Calculated properties

Calculations on Fe2MoV [P4/mmm] with r2SCAN meta-GGA yield a states at the Fermi level per eV per atom of its element (V 3d) of 0.63, a states at the Fermi level per eV per atom of its element (Mo 4d) of 0.70 and a states at the Fermi level per eV per atom of its element (Fe 3d) of 0.42.
Calculations on Hf3P2Sb2Zr [P3m1] with r2SCAN meta-GGA yield a unscreened plasma energy of free electrons of 2.54 eV, a least unscreened plasma energy over polarisations of 2.23 eV, a lowest plasmon of 18.70 eV, a sunlight absorbed by an opaque piece of 48 %, a daylight through a 10 nm film of 30 % and a width of hyperbolic range of 0.00 eV.
With r2SCAN meta-GGA, we obtain for PtS [P42/mmc] (at 3 gigapascals) a lowest optical phonon at the zone centre (negative if imaginary) of 109.3 cm⁻¹, a mean lattice thermal conductivity at 300 K of 71.69 W/(m K), a lattice thermal conductivity across the c axis at 300 K of 72.24 W/(m K), a lattice thermal conductivity along the c axis at 300 K of 70.59 W/(m K) and a mean lattice thermal conductivity at 300 K with a single isotope of each element of 75.13 W/(m K).
Calculations on BaCu2Se2 [Fddd] with r2SCAN meta-GGA yield a formation energy of -0.99 eV/atom.
Calculations on Cu2SiSr [Pmmn] with r2SCAN meta-GGA yield an elastic constant (C11) of 165 GPa, an elastic constant (C12) of 40.5 GPa, an elastic constant (C13) of 33.1 GPa, an elastic constant (C22) of 83.3 GPa, an elastic constant (C23) of 50.9 GPa and an elastic constant (C33) of 105 GPa.
With r2SCAN meta-GGA, we obtain for Au3Ca2Ge2 [C2/m] an interband ε2 (3 eV) of 12 and an interband ε2 (5 eV) of 6.2.
In experiments on unstrained BiO4V (pucherite, Pbcn), the density is 6.57 g/cm³ (calculated from X-ray cell). In experiments on unstrained BiO4V (tetragonal scheelite type, I41/a), a = 5.147, c = 11.722 Å. With HSE06 hybrid DFT, we obtain for tetragonal scheelite BiO4V (biaxial ε∥ = +0.8%, (001) plane) a lattice constant a of 5.150 Å, a lattice constant c of 11.53 Å, a density of 7.032 g/cm³, a mean distance to the nearest neighbour of 1.836 Å, a shortest distance from O to its first shell of neighbours of 1.712 Å and a longest distance from O to its first shell of neighbours of 1.712 Å.
Calculations on Ti2Sn [P63/mmc] with r2SCAN meta-GGA yield a density of states within about 0.4 eV of the Fermi level of 0.782 states/eV per atom.
With r2SCAN meta-GGA, we obtain for AlK2NaO3 [Cmme] a hole mass (along a) of 3.2 m_e, a hole mass (along b) of 3.4 m_e and a hole mass (along c) of 4.2 m_e.
With r2SCAN with HSE06 band edges, we obtain for Ca on Mg's site in CaMgGe [Pnma] (in the growth that favours it most) a formation energy with Fermi level in mid gap of 0.34 eV.
With r2SCAN+rVV10, we obtain for C8H13F2N3O3S [P21] a calculated band gap of 3.19 eV.
With DFT (PBEsol), we obtain for CoCr2Se4 [C2/m] a shortest distance between two atoms of 2.416 Å.
With r2SCAN meta-GGA, we obtain for BaPdZn [P-6m2] a formation energy of -0.54 eV/atom.
Calculations on Ti2AlN [P63/mmc] (-1% biaxial strain in the (0001) plane) with CHGNet 0.3.0 (machine-learned potential) yield a lowest optical phonon at the zone centre (negative if imaginary) of 42.64 cm⁻¹.
With r2SCAN+rVV10, we obtain for C3H15Cl3MnNO3P [P21] a magnetisation of 0.21 T.
With r2SCAN+rVV10, we obtain for AsBr3Cd2Cs2 [P-4m2] a shear modulus of 10 GPa and a Young's modulus of 27 GPa.
Calculations on full-Heusler MgPd2Sb with PBEsol + spin-orbit coupling yield a phonon-limited resistivity at 300 K of 28.0 μΩ cm.
Calculations on C11H18EuI2N4O3 [P-1] with r2SCAN+rVV10 yield a mean Bader basin volume (N) of 14.1 Å³, a mean Bader basin volume (H) of 5.9 Å³, a mean Bader basin volume (Eu) of 17.7 Å³, a mean Bader basin volume (C) of 9.5 Å³, a mean Bader basin volume (O) of 14.8 Å³ and a mean Bader basin volume (I) of 54.1 Å³.
Calculations on GaAlS3 [R3c] with DFT-LDA (remark: doubtful) yield a mean electron effective mass of 0.45 m_e.
With r2SCAN+U, we obtain for CoF6Fr2Tl [Immm] a mean Bader basin volume (Fr) of 37.4 Å³, a mean Bader basin volume (Tl) of 26.5 Å³, a mean Bader basin volume (Co) of 7.2 Å³ and a mean Bader basin volume (F) of 14.9 Å³.
Calculations on LaMnO6Sb [P312] with HSE06 hybrid DFT yield a lowest optical phonon at the zone centre (negative if imaginary) of 120.2 cm⁻¹.
Calculations on RuSi [Pnma] with r2SCAN meta-GGA yield a volume of 13.4 Å³/atom.
Calculations on Cs4SrSn3Te9 [R3] with r2SCAN+rVV10 yield a formation energy of -0.91 eV/atom.
Calculations on P-site C (C_P) in K3Na2P3Sn [Cmce] (Wyck. 8f, x/a = 0, y/b = 0.2, z/c = 0.41) with r2SCAN+rVV10 with HSE06 band edges yield a zero phonon line (hole capture at charge -1) of 1.22 eV, a relaxation energy (hole capture at charge -1) of 0.38 eV, a mean phonon energy (hole capture at charge -1) of 29 meV, a lower bound on the Huang Rhys factor (hole capture at charge -1) of 13.5, a classical barrier to nonradiative capture (hole capture at charge -1) of 0.45 eV and an emission peak if radiative (hole capture at charge -1) of 0.83 eV.
Calculations on H6LaPd2Rb [C2/c] with r2SCAN meta-GGA yield a nearest neighbours (Pd–H) of 1.71 Å, a nearest neighbours (La–H) of 2.45 Å and a nearest neighbours (Rb–H) of 2.85 Å.
With PBEsol+U, we obtain for AgF6Sn [P-1] a strongest infrared line of 493 cm-1, a strongest infrared line's intensity of 609 km/mol, a total infrared intensity of 2000 km/mol and a highest polar longitudinal frequency of 627 cm-1.
Calculations on the (01-12) surface of In2N3Ti5 [R-3m] (In termination above Ti, Ti, N and TiN) with r2SCAN meta-GGA yield a surface energy of 1.54 J/m2.
Calculations on Al4NP3 [Cm] with r2SCAN meta-GGA yield a formation energy of -0.78 eV/atom.
With r2SCAN + spin-orbit coupling, we obtain for holes in cubic perovskite RbMgF3 [Pm-3m] a Seebeck coefficient at 900 K (doping 1e+18 per cm³) of 927 μV/K, a Seebeck coefficient at 900 K (doping 1e+19 per cm³) of 728 μV/K, a Seebeck coefficient at 900 K (doping 1e+20 per cm³) of 530 μV/K and a Seebeck coefficient at 900 K (doping 1e+21 per cm³) of 333 μV/K.
With r2SCAN+U, we obtain for Er5Mo2O12 [C2] a bulk modulus of 175 GPa.
Calculations on Cs2K2O5Te [P42/mnm] with r2SCAN + spin-orbit coupling yield a valence spin splitting of 0.00 meV, a valence spin splitting coefficient α of 0.00 eV Å, a conduction spin splitting of 0.00 meV and a conduction spin splitting coefficient α of 0.00 eV Å.
Calculations on CdCl5InMn [C2/c] with r2SCAN+U+rVV10 yield an electron density of states mass of 3.3 m_e, an effective density of conduction states at 300 K of 1.5e+20 per cm³, a distance to the next conduction band of its spin of 0.08 eV, a hole mass of 2.8 m_e, a hole density of states mass of 3.3 m_e and an effective density of valence states at 300 K of 1.5e+20 per cm³.